* CaCrNpO6 (P-31c): r2SCAN+U modulus of the Cr atomic spin moment with SO coupling 2.34 Bohr magnetons, modulus of the Np atomic spin moment with SO coupling 0.19 Bohr magnetons, total m_s (with SOC) 2.97 μB per formula unit